{"formula": "orthorhombic In3Pt2Sc2Y", "sg": "No. 38", "xc": "r²SCAN", "Y-4d N(EF) per eV per Y atom": 0.68, "Sc-3d N(EF) per eV per Sc atom": 0.80, "Pt-5d N(EF) per eV per Pt atom": 0.13, "In-5s N(EF) per eV per In atom": 0.034, "In-5p N(EF) per eV per In atom": 0.43}